DFT results

| crystal | symmetry | system | theory | remark | result |
|---|---|---|---|---|---|
| CoSnCl₅F | P1 | at 2 GPa | HSE06 | - | lowest ω_opt(Γ) (< 0 if imaginary) 87.95 cm^-1 |
| scandium(III) sulfide (Sc₂S₃) | Fddd | - | perturbation theory (r²SCAN) | - | high-frequency dielectric constant used as input to AMSET 7.1 |
| TiMo₂Fe | F4̄3m | double counting: fixed, kelvin: 600 | PBEsol+DMFT at 600 K with a fixed double counting, paramagnetic | - | DMFT spectral gap in the paramagnetic state 0.0 eV; mass enhancement m*/m from DFT+DMFT 1.30; DMFT Sommerfeld coefficient Cel/T per formula unit 7.4 mJ/(mol K²); maximum persistent local magnetic moment along one axis in the paramagnetic state (DMFT) 0.40 μ_B; highest DMFT-calculated instantaneous local moment along the quantization axis 1.86 μ_B |
| Sr₂ZnSi₂ | C2/m | - | r²SCAN | - | magnetic moment 0.06 μ_B/atom |
| Ac2ZnCrO6 | P4/mmm | - | r²SCAN+U | - | electron band mass 3.50 m₀ |
| BaIn₆Bi₂ | P4/mmm | - | r²SCAN+rVV10 | - | reflectance dip wavelength 420 nm; reflectance at the dip minimum 71 % |
| RbAuSe | Cmcm | ε_biax = +2% in the (001) plane | PBEsol | without LO-TO splitting | maximum zone-center phonon frequency (no LO-TO splitting) 236 cm^-1 |
| ScTi2B4 | Immm | - | r²SCAN+rVV10+SOC | - | formation energy from the elements -0.89 eV per atom |
| Sc₆IrIn₅ | Immm | - | r²SCAN | - | density of states at the Fermi energy 0.64 per eV per atom |
| VW₂B₂ | P4/mbm | tin-for-vanadium substitution, substitution level 1/6 | LDA | doubtful: it includes the strain energy of another functional's geometry | energy of substitution 4.35 eV |
| Sr4AuGa | C2/c | - | r²SCAN | - | average QTAIM charge of Sr 1.14 e; average QTAIM charge of Au -1.97 e; average QTAIM charge of Ga -2.58 e |
| HfPd₂Zn | Pmmn | - | r²SCAN | - | average QTAIM charge of Hf 1.75 e; average QTAIM charge of Pd -0.91 e; average QTAIM charge of Zn 0.06 e |